Computed values

When C24H32N10O10Zn [P-1] is calculated with r²SCAN+rVV10, the volume of the unit cell (77 atoms) is 689.1 Å³ and the volume per atom is 8.950 Å³.

When HgMoO4 (mercuric molybdate) [C2/c] is calculated with r²SCAN, the volume of the conventional unit cell is 330.7 Å³, the number of formula units Z is 4 and the volume per atom is 13.78 Å³.

When Sr2Rh5Si4 [Fmmm] is calculated with r²SCAN, the unit cell volume (Z = 4) is 784.5 Å³.

We ran PET-OMat-S (machine-learned potential) on CoNi3Ge2Si2 [Pm] and found that its volume of the unit cell (Z = 2) is 204.3 Å³.